{"compound": "AgAl", "space_group": "R-3m", "method": "LDA", "cell volume (hexagonal axes) [Å³]": 189.7, "number of atoms in the cell": 12}
{"compound": "In2AlAs2Sb", "space_group": "P3m1", "method": "PET-MAD-S 1.6 (machine-learned potential)", "volume of the conventional unit cell [Å³]": 170.8, "number of formula units Z": 1}